crystal  symmetry  method  result
lithium hexafluorotantalate (LiTaF6)  P42/m, no. 84  r2SCAN meta-GGA  cell volume (Z = 2) 253.8 Å³
In4P2AsSb  Pmm2  PET-OMAD-S (machine-learned potential)  cell volume (8 atoms) 225.8 Å³
anti-NiAs-type niobium(III) nitride  -  DFT (PBEsol)  cell volume 41.75 Å³; number of formula units Z 2
SnHf3O8  Amm2, no. 38  DFT-LDA  cell volume (24 atoms) 257.2 Å³
Na2CaAl2SiO12P2  Cc, no. 9  r2SCAN meta-GGA  cell volume (80 atoms) 904.8 Å³
VSiC2  P63mc, no. 186  DFT (PBEsol)  cell volume (Z = 2) 86.53 Å³; volume per atom 10.82 Å³
AlMo3Ti2  P-3m1, no. 164  r2SCAN meta-GGA  cell volume 92.88 Å³; number of formula units Z 1
Ti3Sc5N8  R-3m, no. 166  r2SCAN meta-GGA  cell volume (hexagonal axes, Z = 3) 505.9 Å³
cadmium(II) telluride (CdTe)  Pmmn, no. 59  Stillinger-Weber (force field)  cell volume 478.1 Å³; number of atoms in the cell 12
GaBAsSb  Pmm2, no. 25  PET-OMat-S (machine-learned potential)  cell volume (Z = 1) 84.48 Å³
wurtzite gallium monophosphide  P63mc, no. 186  r²SCAN+rVV10  cell volume 80.33 Å³; number of formula units Z 2
PbZrBa2O6  P4/mmm, no. 123  PET-OMat-S (machine-learned potential)  cell volume (Z = 1) 157.6 Å³
SnMoVTiS8  P2/m, no. 10  rVV10  cell volume (Z = 1) 242.8 Å³
AuLa5Te4  I4/mmm, no. 139  r2SCAN meta-GGA  cell volume 670.8 Å³; number of atoms in the cell 20
tungsten mononitride (WN)  P63mc, no. 186  DFT (PBEsol)  cell volume 46.38 Å³; number of atoms in the cell 4
α-scandium  -  r2SCAN meta-GGA  cell volume (2 atoms) 49.95 Å³; volume per atom 24.97 Å³
BaZrO3  I4/m  r2SCAN meta-GGA  cell volume (40 atoms) 691.6 Å³
V2BiO6  C2/m, no. 12  r2SCAN meta-GGA  cell volume 430.6 Å³; number of formula units Z 4
Sb2Ga2N3As  Cm  DFT-LDA  cell volume (16 atoms) 294.4 Å³
NbW2C  Cmcm  HSE06 hybrid DFT  cell volume (16 atoms) 212.2 Å³
Si3C  P63mc, no. 186  HISS  cell volume 116.3 Å³; number of formula units Z 2
Sr3MgIn  Cmcm  DFT-LDA  cell volume (Z = 4) 696.6 Å³
wurtzite CdS  P63mc  DFT-LDA  cell volume 96.25 Å³; number of formula units Z 2; volume per atom 24.06 Å³
ordered Si0.5Sn0.5  P3m1, no. 156  revTPSS  cell volume (10 atoms) 271.1 Å³